r2SCAN meta-GGA run on Ca₃Sn₂O₇ (Cmcm) finished: conventional cell volume (Z = 4) = 629.8 Å³
LAK run on NaRhTe₂ (R3̄m) finished: conventional cell volume (hexagonal axes, Z = 3) = 319.1 Å³